* D022 VPt3 (I4/mmm), +2% biaxial strain in the (100) plane: DFT (r2SCAN) minimum optical phonon frequency ω_min at the Γ point (imaginary modes negative) 99.27 1/cm
* In2TeO6(11-20) slab (P321), In-terminated, with 4 O beneath, from the bulk band edges: DFT (r2SCAN) surface EA 4.90 eV
* Heusler SnZrCo2: DFT (r2SCAN) fractional change in magnetic moment per fractional change in volume 1.19, B 161 GPa
* trigonal Nd2O2S(0001) with a cubic Ni3Si(110) overlayer: r2SCAN+rVV10 with HSE06 band edges (remark: this method failed a lab check: a barrier's change between two metals on one substrate; 4f levels left out) φBn 1.49 eV, φBp 2.40 eV
* HfPtCu (Cmcm): DFT (r2SCAN) real part ε1 of the complex permittivity for 633 nm light -2.9, optical dielectric constant (imaginary part, 633 nm) 14
* BeNa2S2 (Ibam): DFT (r2SCAN) electron DOS effective mass 0.34 m0, CB effective density of states at 300 K 4.9e+18 per cm³, energy of the next conduction band above the lowest one 0.29 eV, effective mass of holes 2.6 m0, m*_DOS,h 5.3 m0, 300 K effective density of valence-band states NV 3.1e+20 per cm³
* La2Ba2Sb2O (I4/mmm), Mössbauer hyperfine parameters of 121Sb: r2SCAN+rVV10 isomer shift at Sb nuclei (InSb standard) 1.41 mm/s, Sb quadrupole coupling constant 0.02 mm/s, Vzz(Sb) -0.055 ×10²¹ V/m², quadrupole asymmetry parameter for antimony 0.00
* Be2GeSiAs4 (I-4): DFT (r2SCAN) effective mass of electrons 0.31 m0
* Ti3Ga7 (C2/m): DFT (r2SCAN) electronic density of states at the Fermi level N(EF) 0.44 per eV per atom
* In4P6N12S (Cm): DFT (r2SCAN) electron Fröhlich coupling constant 2.16, conduction-band polaron binding energy 123 meV, e⁻ polaron eff. mass 2.0 m0, Fröhlich coupling constant α for holes 2.40, hole polaron stabilization energy 138 meV, h⁺ polaron eff. mass 2.6 m0
* AgSbSe (Pnma): r2SCAN+rVV10 G-modulus 8.4 GPa, modulus of elasticity in tension 23.9 GPa, Poisson's ratio 0.41, calculated density 5.91 g/cm^3, B 46.3 GPa, Ranganathan–Ostoja-Starzewski anisotropy index 5.6
* YSr2SbO6 (P21/c), temp. 600 K: DFT (r2SCAN) phonon frequency below which 50% of the heat is carried for a grain size of 100 nm 66 1/cm, phonon frequency below which 90% of the heat is carried for a grain size of 100 nm 253 1/cm
* Pb7Sn2Si (Cm): r2SCAN+rVV10 density of states within about 0.2 eV of the Fermi energy 0.202 states/eV per atom
* CsTlHgS2 (P2/c): r2SCAN+rVV10 first-neighbor distance r(Hg–S) 2.37 Å, first-neighbor distance r(Tl–S) 2.83 Å, first-neighbor distance r(Cs–S) 3.50 Å
* CoPO4 (Pna21): r2SCAN+U separation of the two highest valence bands in the VBM spin channel 0.00 eV
* ZnSrF5 (C2/c): DFT (r2SCAN) Vzz(Sr) 3.08 ×10²¹ V/m², quadrupole asymmetry parameter for strontium 0.57, Sr NQCC (absolute value) 22.7 MHz, highest NQR transition frequency for Sr 3.68 MHz, Vzz(Zn) 7.85 ×10²¹ V/m², quadrupole asymmetry parameter for zinc 0.54